Sr2PdPtH8 (space group C2/m); N12 (remark: doubtful: it includes the strain energy of another functional's geometry); excess enthalpy over a mechanical mixture of Immm SrPtH4 and Immm SrPdH4: 0.124 meV/atom